First-principles data

1. Na2AcCrH8 (P-3m1): r2SCAN volume 11.6 Å³ per atom
2. Cs₂Cu₂Cl₂IBr (Amm2, orthorhombic): r²SCAN+D4 Γ-point frequency of the computational cell's topmost phonon branch 247.3 cm^-1
3. Be₂AuAlO₄ (P3̄m1, trigonal): r2SCAN formation enthalpy -2.51 eV/atom
4. SiSb₄Te₇ (P3̄m1, trigonal), +1.2% (0001) biaxial strain: r²SCAN+rVV10 strain component in the direction normal to (0001) -1.317 %